First-principles data

Task: estimate the HSE06 result for interstitial Se (Se_i) in ordered SrSe0.75S0.25 in R-3m.
Answer: (0/2+) CTL above the VBM 0.25 eV and (0/2+) CTL below the CBM 2.84 eV

Q: What does HSE06 give for Pt substituting for Si (Pt_Si) in a-La2Si2O7 (site-averaged) (remark: this method failed its lab check; a learned potential made the glass)?
A: The (0/+) CTL above the VBM is 1.11 eV, the (0/+) CTL below the CBM is 4.72 eV, the (-/0) CTL above the VBM is 1.99 eV, the (-/0) CTL below the CBM is 3.85 eV, the (2-/-) CTL above the VBM is 2.50 eV and the (2-/-) CTL below the CBM is 3.33 eV.

Q: What does HSE06 give for interstitial La (La_i) in low-temperature WLa2O6?
A: The (2+/3+) CTL above the VBM is 3.40 eV and the (2+/3+) CTL below the CBM is 1.35 eV.

Task: estimate the HSE06 result for the complex formed by Be substituting for B and Mg substituting for B (Be_B–Mg_B) in h-BN in P6_3/mmc (remark: the host may rearrange around Be_B–Mg_B(+1); Be_B–Mg_B(0) has rearranged away from the named sites).
Answer: (0/+) CTL above the VBM 0.29 eV and (0/+) CTL below the CBM 5.26 eV

Task: estimate the r2SCAN+rVV10 with HSE06 band edges result for B substituting for Si (B_Si) in Tb2SiCl2 in P-3m1 (remark: 4f levels left out).
Answer: (-/0) CTL above the VBM 0.03 eV and (-/0) CTL below the CBM 0.16 eV

Q: What does r2SCAN with HSE06 band edges give for an O-site vacancy (V_O) in Cs3IO5 in Cmcm (8g site at (0.19, 0.75, 0.25)) (remark: further charges may be stable)?
A: The (+/2+) CTL above the VBM is 0.45 eV, the (+/2+) CTL below the CBM is 3.52 eV, the (0/+) CTL above the VBM is 1.54 eV and the (0/+) CTL below the CBM is 2.44 eV.

Q: What does HSE06 give for C substituting for As (C_As) in ordered ZnSiSb0.5As1.5 in C2 (Wyckoff position 2b at (0, 0.76, 0.5))?
A: The (-/0) CTL above the VBM is 0.02 eV and the (-/0) CTL below the CBM is 1.36 eV.

Q: What does DD-RSH-CAM give for Tb on Mo's site in MoTeO6 in R-3 (remark: 4f levels left out)?
A: The (+/3+) CTL above the VBM is 2.17 eV and the (+/3+) CTL below the CBM is 1.30 eV.

Task: estimate the HSE06 result for Al on Mg's site in post-perovskite MgGeO3 in Cmcm.
Answer: (0/+) CTL above the VBM 4.72 eV and (0/+) CTL below the CBM 0.01 eV

Task: estimate the HSE06 result for Cr substituting for Zn (Cr_Zn) in ordered Cd0.25Zn0.75Se in Amm2 (Wyck. 4e, frac. coords [0.5, 0.25, 0.25]).
Answer: (0/+) CTL above the VBM 0.34 eV and (0/+) CTL below the CBM 1.69 eV

Q: What does HSE06 give for Co substituting for Ca (Co_Ca) in CaSrNF in R3m?
A: The (+/2+) CTL above the VBM is 0.29 eV, the (+/2+) CTL below the CBM is 2.56 eV, the (0/+) CTL above the VBM is 1.32 eV, the (0/+) CTL below the CBM is 1.53 eV, the (-/0) CTL above the VBM is 2.40 eV and the (-/0) CTL below the CBM is 0.45 eV.

Q: What does HSE06 give for the complex formed by N substituting for O and H at an interstitial site (N_O–H_i) in hafnon (HfSiO4) (remark: N_O–H_i(-2) is lower with its parts further apart)?
A: The (2-/0) CTL above the VBM is 6.03 eV and the (2-/0) CTL below the CBM is 1.21 eV.